PET-OMAD-S (machine-learned potential) run on InAlSb2 [No. 31] finished: mean lattice thermal conductivity at 300 K = 7.957 W/(m K), mean lattice thermal conductivity at 300 K with a single isotope of each element = 8.002 W/(m K)
r2SCAN run on HgZn2S2Se [No. 44] (remark: doubtful) finished: mean lattice thermal conductivity at 300 K = 1.794 W/(m K), mean lattice thermal conductivity at 300 K with a single isotope of each element = 1.831 W/(m K)
PET-OMat-S (machine-learned potential) run on cadmium silicon phosphide (CdSiP2) [No. 122], biaxially strained by -1.5% in the (001) plane finished: mean lattice thermal conductivity at 300 K = 12.74 W/(m K), lattice thermal conductivity across the c axis at 300 K = 13.05 W/(m K), lattice thermal conductivity along the c axis at 300 K = 12.12 W/(m K), mean lattice thermal conductivity at 300 K with a single isotope of each element = 13.13 W/(m K) [experiment: unstrained CdSiP2 (chalcopyrite, I-42d): thermal conductivity 13.6 W/(m K) (single crystal)]
r2SCAN run on NaInS2 [No. 160] finished: mean lattice thermal conductivity at 300 K = 2.860 W/(m K), lattice thermal conductivity across the c axis at 300 K = 3.387 W/(m K), lattice thermal conductivity along the c axis at 300 K = 1.806 W/(m K), mean lattice thermal conductivity at 300 K with a single isotope of each element = 2.863 W/(m K)
r2SCAN run on Li2TiF6 [P-31m] (remark: doubtful: two programs disagree under PBEsol) finished: mean lattice thermal conductivity at 300 K = 4.604 W/(m K), lattice thermal conductivity across the c axis at 300 K = 3.913 W/(m K), lattice thermal conductivity along the c axis at 300 K = 5.986 W/(m K), mean lattice thermal conductivity at 300 K with a single isotope of each element = 4.620 W/(m K)
PET-MAD-S 1.6 (machine-learned potential) run on InAlPAs [R3m], +1% biaxial strain in the (0001) plane finished: mean lattice thermal conductivity at 300 K = 32.27 W/(m K), lattice thermal conductivity across the c axis at 300 K = 33.93 W/(m K), lattice thermal conductivity along the c axis at 300 K = 28.94 W/(m K), mean lattice thermal conductivity at 300 K with a single isotope of each element = 32.33 W/(m K)
PBEsol run on In3P2Sb [No. 119] finished: mean lattice thermal conductivity at 300 K = 12.24 W/(m K), lattice thermal conductivity across the c axis at 300 K = 14.12 W/(m K), mean lattice thermal conductivity at 300 K with a single isotope of each element = 12.30 W/(m K)
PET-MAD-S 1.6 (machine-learned potential) run on MgZn2O3 [No. 119], biaxially strained by -2.25% in the (110) plane finished: mean lattice thermal conductivity at 300 K = 35.10 W/(m K), lattice thermal conductivity across the c axis at 300 K = 39.27 W/(m K), mean lattice thermal conductivity at 300 K with a single isotope of each element = 38.15 W/(m K)
r2SCAN run on beta-gallium oxide [No. 12], biaxially strained by -3% in the (001) plane finished: mean lattice thermal conductivity at 300 K = 22.38 W/(m K), mean lattice thermal conductivity at 300 K with a single isotope of each element = 22.69 W/(m K) [experiment: unstrained Ga2O3 (β, C2/m): thermal conductivity 21 W/(m K)]
r2SCAN run on hexagonal zinc sulfide, at 4 gigapascals finished: mean lattice thermal conductivity at 300 K = 44.73 W/(m K), lattice thermal conductivity across the c axis at 300 K = 44.79 W/(m K), lattice thermal conductivity along the c axis at 300 K = 44.61 W/(m K), mean lattice thermal conductivity at 300 K with a single isotope of each element = 52.09 W/(m K) [experiment: ZnS (cubic, F-43m): thermal conductivity 27 W/(m K) (single crystal, undoped); ZnS (phase not stated) at ambient pressure: thermal conductivity 27 W/(m K) (polycrystal, CVD, multispectral grade); ZnS (wurtzite, P63mc) at ambient pressure: thermal conductivity 27 W/(m K) (in the basal plane)]